Simulation summary

Within r2SCAN, Ce3CdAlS7 (No. 173) (at 600 K) is found to have a phonon frequency below which 50% of the heat is carried of 33 cm-1 and a phonon frequency below which 90% of the heat is carried of 86 cm-1.
Within r²SCAN+rVV10, MgHg2CdSe4 (No. 121) (at 300 K) is found to have a phonon frequency below which 50% of the heat is carried of 42 cm-1 and a phonon frequency below which 90% of the heat is carried of 80 cm-1.
Within r2SCAN, Rb2CaP2O6 (R-3m) (at 300 K) is found to have a phonon frequency below which 50% of the heat is carried of 83 cm-1 and a phonon frequency below which 90% of the heat is carried of 283 cm-1.
Within r2SCAN, MgGeB2O6 (C2/c) (at 600 K) is found to have a phonon frequency below which 50% of the heat is carried of 93 cm-1 and a phonon frequency below which 90% of the heat is carried of 352 cm-1.
strontium arsenide (No. 62) (at 300 K) was studied in r²SCAN+rVV10, where its phonon frequency below which 50% of the heat is carried equals 45 cm-1 and its phonon frequency below which 90% of the heat is carried equals 116 cm-1.
half-Heusler LiAlSi (at 300 K) was studied in r2SCAN, where its phonon frequency below which 50% of the heat is carried equals 131 cm-1 and its phonon frequency below which 90% of the heat is carried equals 236 cm-1.
Within r2SCAN, PdAu2F8 (No. 14) (at 600 K) is found to have a phonon frequency below which 50% of the heat is carried of 34 cm-1 and a phonon frequency below which 90% of the heat is carried of 110 cm-1.
Ag2ScAlTe4 (No. 82) (at 300 K) was studied in r²SCAN+rVV10, where its phonon frequency below which 50% of the heat is carried equals 18 cm-1 and its phonon frequency below which 90% of the heat is carried equals 77 cm-1.
BiNiO(AsO4) (No. 2) (at 300 K) was studied in r²SCAN+U, where its phonon frequency below which 50% of the heat is carried equals 41 cm-1 and its phonon frequency below which 90% of the heat is carried equals 141 cm-1.
AgInSiSe4 (No. 82) (at 300 K) was studied in r²SCAN+rVV10, where its phonon frequency below which 50% of the heat is carried equals 26 cm-1 and its phonon frequency below which 90% of the heat is carried equals 51 cm-1.
Nb2Co7 (Fmmm) (at 300 K) was studied in r2SCAN, where its phonon frequency below which 50% of the heat is carried equals 95 cm-1 and its phonon frequency below which 90% of the heat is carried equals 208 cm-1.
Within r2SCAN, Sr2LaSbO6 (No. 148) (at 300 K) is found to have a phonon frequency below which 50% of the heat is carried of 80 cm-1 and a phonon frequency below which 90% of the heat is carried of 361 cm-1.
LiNbO3-type FeScO3 (at 300 K) was studied in r²SCAN+U, where its phonon frequency below which 50% of the heat is carried equals 85 cm-1 and its phonon frequency below which 90% of the heat is carried equals 237 cm-1.
Within r2SCAN, β-copper tetraborate (at 300 K) is found to have a phonon frequency below which 50% of the heat is carried of 108 cm-1 and a phonon frequency below which 90% of the heat is carried of 337 cm-1.
aluminum nitride (No. 136) (at 600 K) was studied in r2SCAN, where its phonon frequency below which 50% of the heat is carried equals 173 cm-1 and its phonon frequency below which 90% of the heat is carried equals 387 cm-1.
Ba4Ir3NbO12 (No. 166) (at 300 K) was studied in r2SCAN, where its phonon frequency below which 50% of the heat is carried equals 60 cm-1 and its phonon frequency below which 90% of the heat is carried equals 225 cm-1.
zirconium disulfide (No. 11) (at 300 K) was studied in r2SCAN, where its phonon frequency below which 50% of the heat is carried equals 71 cm-1 and its phonon frequency below which 90% of the heat is carried equals 158 cm-1.
Within r2SCAN, Ba2YVO6 (No. 225) (at 300 K) is found to have a phonon frequency below which 50% of the heat is carried of 98 cm-1 and a phonon frequency below which 90% of the heat is carried of 213 cm-1.
ZnMn2GeO6 (No. 146) (at 600 K) was studied in r²SCAN+U, where its phonon frequency below which 50% of the heat is carried equals 65 cm-1 and its phonon frequency below which 90% of the heat is carried equals 205 cm-1.
Within r²SCAN+U, NiAlCrO4 (P4122) (at 600 K) is found to have a phonon frequency below which 50% of the heat is carried of 89 cm-1 and a phonon frequency below which 90% of the heat is carried of 162 cm-1.
La4O4SeS2 (Amm2) (at 600 K) was studied in r2SCAN, where its phonon frequency below which 50% of the heat is carried equals 55 cm-1 and its phonon frequency below which 90% of the heat is carried equals 167 cm-1.
CoRu7 (No. 187) (at 600 K) was studied in r2SCAN, where its phonon frequency below which 50% of the heat is carried equals 148 cm-1 and its phonon frequency below which 90% of the heat is carried equals 207 cm-1.
Within r2SCAN, Nd2Cu(SO4)2(TeO3)2 (No. 2) (at 600 K) is found to have a phonon frequency below which 50% of the heat is carried of 43 cm-1.
Within r²SCAN+rVV10, CaMn8S16 (No. 164) (at 300 K) is found to have a phonon frequency below which 50% of the heat is carried of 71 cm-1 and a phonon frequency below which 90% of the heat is carried of 163 cm-1.
NaScS2 (No. 166) (at 300 K) was studied in r2SCAN, where its phonon frequency below which 50% of the heat is carried equals 112 cm-1 and its phonon frequency below which 90% of the heat is carried equals 254 cm-1.
Within r2SCAN, Zn3MnS4 (No. 156) (at 600 K) is found to have a phonon frequency below which 50% of the heat is carried of 47 cm-1 and a phonon frequency below which 90% of the heat is carried of 110 cm-1.
Within r2SCAN, tetragonal zirconium oxysulfide (at 300 K) is found to have a phonon frequency below which 50% of the heat is carried of 124 cm-1 and a phonon frequency below which 90% of the heat is carried of 415 cm-1.
InSi23 (No. 223) (at 300 K) was studied in r2SCAN, where its phonon frequency below which 50% of the heat is carried equals 84 cm-1 and its phonon frequency below which 90% of the heat is carried equals 228 cm-1.
MgTe6O13 (R-3) (at 600 K) was studied in r2SCAN, where its phonon frequency below which 50% of the heat is carried equals 34 cm-1 and its phonon frequency below which 90% of the heat is carried equals 162 cm-1.
Within r²SCAN+rVV10, Ba2Ca2BiAsO (No. 107) (at 600 K) is found to have a phonon frequency below which 50% of the heat is carried of 35 cm-1 and a phonon frequency below which 90% of the heat is carried of 183 cm-1.
Within r2SCAN, BaMg2(PO4)2 (No. 148) (at 300 K) is found to have a phonon frequency below which 50% of the heat is carried of 108 cm-1 and a phonon frequency below which 90% of the heat is carried of 346 cm-1.
Within r2SCAN, InNbO4 (Pnc2) (at 600 K) is found to have a phonon frequency below which 50% of the heat is carried of 71 cm-1 and a phonon frequency below which 90% of the heat is carried of 210 cm-1.